Simulation summary

Calculations on V2O3 (space group P-1) with r²SCAN+U yield an E(VB) − E(VB−1) in the spin channel of the valence-band maximum of 0.00 eV. With r²SCAN+rVV10, we obtain for KIn<sub>2</sub>NpCl<sub>6</sub> (space group R3, No. 146) an E(VB) − E(VB−1) in the spin channel of the valence-band maximum of 0.12 eV and an energy separation between the spin-up and spin-down valence-band maxima of 1.31 eV. Calculations on K3TlCo2F9 (space group P-3m1) with r²SCAN+U yield an E(VB) − E(VB−1) in the spin channel of the valence-band maximum of 0.42 eV. Calculations on MnGa<sub>2</sub>Se<sub>2</sub>S<sub>2</sub> (space group C2, No. 5) with DFT-r2SCAN yield an E(VB) − E(VB−1) in the spin channel of the valence-band maximum of 0.07 eV. Calculations on weberite-type Na<sub>2</sub>NiInF<sub>7</sub> (space group Pnma, No. 62) with r²SCAN+U yield an E(VB) − E(VB−1) in the spin channel of the valence-band maximum of 0.00 eV. With DFT-r2SCAN, we obtain for Cm4VO4Se4 (space group C2/m) an E(VB) − E(VB−1) in the spin channel of the valence-band maximum of 0.00 eV. Calculations on Er-211 (BaEr<sub>2</sub>CuO<sub>5</sub>) with DFT-r2SCAN yield an E(VB) − E(VB−1) in the spin channel of the valence-band maximum of 0.00 eV. Calculations on Na2TlRuCl8 (space group P2/m) with r²SCAN+rVV10 yield an E(VB) − E(VB−1) in the spin channel of the valence-band maximum of 0.34 eV. With DFT-r2SCAN, we obtain for Ba3Cu2Fe2O5Se2 (space group I4/mmm) an E(VB) − E(VB−1) in the spin channel of the valence-band maximum of 0.00 eV. With r²SCAN+U+rVV10, we obtain for KPbFe<sub>2</sub>I<sub>8</sub> (space group P1, No. 1) an E(VB) − E(VB−1) in the spin channel of the valence-band maximum of 0.03 eV. With DFT-r2SCAN, we obtain for Li<sub>3</sub>CeY<sub>2</sub>S<sub>6</sub> (space group C2/m, No. 12) an E(VB) − E(VB−1) in the spin channel of the valence-band maximum of 1.85 eV and an energy separation between the spin-up and spin-down valence-band maxima of 1.83 eV. With DFT-r2SCAN, we obtain for K<sub>2</sub>BaAm<sub>2</sub>O<sub>7</sub> (space group I4/mmm, No. 139) an E(VB) − E(VB−1) in the spin channel of the valence-band maximum of 0.00 eV.